Simulation summary

ensemble Monte Carlo (on r2SCAN's valleys corrected by HSE06, with an input set by hand) gives cadmium diarsenide (CdAs2) in I4122 (bands: hse06, direction: fastest, kelvin: 300, field: 100, length: 50, mass: 0.24) (remark: with an input chosen by hand) a peak electron drift velocity of 0.44 10⁷ cm/s, an applied field needed to bring electrons to 90% of their highest drift velocity of 32 kV/cm, a threshold field E_th for peak electron velocity of 47 kV/cm, a (v_peak − v_d(2E_peak))/v_peak for electrons of 27 %, an electron drift velocity v_d at E = 100 kV/cm of 0.31 10⁷ cm/s and an average carrier energy for electrons under a 100 kV/cm applied field of 0.443 eV.